When InNi3Pd3Sn in Pm, no. 6 is calculated with MACE-MPA-0 (machine-learned potential), the cell volume (8 atoms) is 118.7 Å³.